First-principles data

Within r²SCAN+rVV10 and r²SCAN, ScSe$_{2}$ (P-1) is found to have an electron Fröhlich coupling constant of 0.932, a stabilisation energy of the electron polaron of 30 meV, an electron-polaron mass m$_{pol}$ of 0.58 m_e, a Fröhlich polaron coupling constant for holes of 0.932, a hole polaron binding energy of 31 meV and an effective mass of the hole polaron of 0.55 m_e. Within r²SCAN, CsNaGeF$_{6}$ (Pbcm) is found to have an electron Fröhlich coupling constant of 5.91 and an average energy of the polar longitudinal-optic modes of 29 meV. Within r²SCAN, baddeleyite-type TaON is found to have an electron Fröhlich coupling constant of 1.07, a stabilisation energy of the electron polaron of 93 meV, an electron-polaron mass m$_{pol}$ of 1.1 m_e, a Fröhlich polaron coupling constant for holes of 1.49 and a hole polaron binding energy of 130 meV. Sn3Se2S2 (C2/m) was studied in r²SCAN+rVV10 and r²SCAN, where its electron Fröhlich coupling constant equals 1.01, its stabilisation energy of the electron polaron equals 24 meV, its electron-polaron mass m$_{pol}$ equals 0.49 m_e, its Fröhlich polaron coupling constant for holes equals 1.47, its hole polaron binding energy equals 38 meV and its effective mass of the hole polaron equals 1.4 m_e. Sc$_{4}$Zr$_{3}$O$_{12}$ (P1) was studied in r²SCAN, where its electron Fröhlich coupling constant equals 5.34, its stabilisation energy of the electron polaron equals 442 meV and its average energy of the polar longitudinal-optic modes equals 76 meV. stillwellite-type BaBPO$_{5}$ was studied in r²SCAN, where its electron Fröhlich coupling constant equals 2.82, its stabilisation energy of the electron polaron equals 162 meV, its electron-polaron mass m$_{pol}$ equals 0.88 m_e, its Fröhlich polaron coupling constant for holes equals 5.82 and its average energy of the polar longitudinal-optic modes equals 55 meV. Within r²SCAN+rVV10 and r²SCAN, K$_{3}$MoO(SH)S$_{3}$ (Pmn2$_{1}$) is found to have an electron Fröhlich coupling constant of 4.69, a stabilisation energy of the electron polaron of 129 meV and an average energy of the polar longitudinal-optic modes of 26 meV. RbF·H2O (Pnma) was studied in r²SCAN, where its electron Fröhlich coupling constant equals 4.88, its stabilisation energy of the electron polaron equals 182 meV, its electron-polaron mass m$_{pol}$ equals 1.9 m_e, its Fröhlich polaron coupling constant for holes equals 25.8 and its average energy of the polar longitudinal-optic modes equals 35 meV.